Simulation summary

With PBEsol, we obtain for NiCoCeAs2 (P4/nmm, #129) a unit-cell volume of 156.0 Å³ and a number of formula units Z of 2.